cotunnite-type lead(II) bromide (Pnma) by r2SCAN+rVV10 => energy above the convex hull 0.0 meV per atom, crystal binding energy relative to isolated atoms 3.08 eV/atom, density ρ 6.73 g cm⁻³, SOC-corrected formation energy -0.957 eV/atom [measured: cohesive energy = 166.3 kcal/mol, density = 6.69 g/cm³ (orthorhombic, 298 K), formation enthalpy = -278.7 kJ/mol (orthorhombic, 298 K)]